| formula | space group | functional | result |
|---|---|---|---|
| β-strontium disilicide | - | r2SCAN | conventional cell volume (Z = 4) 273.3 Å³ |
| orthorhombic CuCsS$_2$ | No. 63 | r2SCAN | unit-cell volume 564.7 Å³; number of atoms in the cell 16; volume per atom 35.30 Å³ |
| orthorhombic trisodium orthoborate | No. 59 | r2SCAN | unit cell volume (Z = 2) 167.7 Å³ |
| BaTe3 | C2/m | r2SCAN | unit cell volume 303.2 Å³; number of atoms in the cell 8 |